Calculated properties

According to SevenNet-0 (machine-learned potential), Mo₃Ni (space group Pm3̄m) has a volume of the unit cell of 59.00 Å³ and a number of atoms in the cell of 4. At the PBEsol level, TaNbN₂ (space group Cmc2₁) shows a volume of the unit cell (16 atoms) of 170.3 Å³. At the PBEsol level, WCo3 (space group P4/mmm) shows a unit cell volume (8 atoms) of 93.71 Å³. According to vdW-DF3-opt2, NbTe₃ (space group P2₁/m) has a unit cell volume (Z = 2) of 215.8 Å³. According to r2SCAN+U, Bi2Fe4O9 (space group Pbam) has a cell volume of 410.4 Å³ and a number of atoms in the cell of 30. According to LDA, YPtGa (space group P6̄2m) has a unit cell volume (Z = 3) of 167.5 Å³. At the PBEsol level, ZrRuRh2B (space group P4/mmm) shows a cell volume V (5 atoms) of 68.11 Å³. According to PBEsol, zincblende hafnium carbide (remark: doubtful) has a cell volume V of 124.6 Å³ and a number of atoms in the cell of 8. According to r2SCAN, Ca4IrGa12 (space group Im-3m) has a unit cell volume of 650.4 Å³ and a number of formula units Z of 2. At the SOGGA level, PdPtSi₂ (space group P4mm) shows a volume of the conventional unit cell of 55.84 Å³ and a number of formula units Z of 1. According to r2SCAN+rVV10, Ba₂ZnSbN (space group P2₁/m) has a volume of the unit cell (Z = 2) of 282.7 Å³ and a volume per atom of 28.27 Å³. According to r2SCAN, Pb2ZrTiO6 (space group R3m) has a unit cell volume (hexagonal axes, 30 atoms) of 405.9 Å³ and a volume per atom of 13.53 Å³. At the PBEsol level, LiTaPtZn (space group F-43m) shows a unit cell volume (Z = 4) of 227.2 Å³. According to r2SCAN+rVV10, BeCN2 (space group I-4m2) has a volume of the unit cell of 74.96 Å³, a number of atoms in the cell of 8 and a volume per atom of 9.370 Å³. At the SevenNet-0 (machine-learned potential) level, Mg₂AlTaO₆ (space group Fm3̄m) shows a volume of the conventional unit cell of 444.5 Å³ and a number of formula units Z of 4. At the r2SCAN+U level, Cu2MnO3 (space group Cm) shows a unit cell volume (24 atoms) of 272.9 Å³ and a volume per atom of 11.37 Å³. According to r2SCAN, Ti₆MnGe (space group F4₁32) has a cell volume of 1029 Å³, a number of formula units Z of 8 and a volume per atom of 16.08 Å³. At the LDA level, ScAlN₂ (space group P3m1) shows a cell volume of 47.53 Å³ and a number of formula units Z of 1. According to PBEsol, CuZn (space group R3̄m) has a unit cell volume (hexagonal axes) of 74.54 Å³, a number of atoms in the cell of 6 and a volume per atom of 12.42 Å³. According to r2SCAN+rVV10, wurtzite AlAs (space group P63mc) has a unit cell volume (Z = 2) of 90.88 Å³. At the B3LYP level, argyrodite-type Ag₈SiS₆ (space group Pna2₁) (remark: it relaxed far from the starting structure) shows a volume of the conventional unit cell (Z = 4) of 1326 Å³ and a volume per atom of 22.10 Å³. According to PBEsol, A-type Lu2O3 (space group P-3m1) has a unit cell volume (5 atoms) of 62.50 Å³ and a volume per atom of 12.50 Å³. At the MS2 level, CrB-type yttrium monosilicide shows a cell volume of 171.8 Å³ and a number of formula units Z of 4. At the PBEsol level, BaZnCdGa₂ (space group Imm2) shows a unit cell volume of 227.4 Å³ and a number of formula units Z of 2. According to PBE, lutetium oxysulfate (space group I4̄2m) has a volume of the unit cell of 223.4 Å³ and a number of atoms in the cell of 18. According to HSE06, lanthanum niobate (space group Cmc2₁) has a unit cell volume of 326.7 Å³ and a number of atoms in the cell of 24. At the LDA level, K₂GaBO₄ (space group F4̄3m) shows a conventional cell volume of 431.5 Å³ and a number of formula units Z of 4. At the r2SCAN+D3(BJ)-ATM level, Hg₇Cu (space group Fmmm) shows a unit cell volume (Z = 4) of 716.8 Å³. According to r2SCAN, Re₈RuAl₂Si₃ (space group P4/mmm) has a unit cell volume of 190.0 Å³ and a number of formula units Z of 1. At the r2SCAN level, GeSiS₄ (space group P2₁/c) shows a conventional cell volume of 625.4 Å³ and a number of formula units Z of 4. According to PBE, In₄Sb₃As (space group P4̄3m) has a unit cell volume of 277.9 Å³ and a number of atoms in the cell of 8. At the SevenNet-0 (machine-learned potential) level, CaLu₂SnO₆ (space group R3) shows a unit cell volume (hexagonal axes) of 411.6 Å³, a number of formula units Z of 3 and a volume per atom of 13.72 Å³.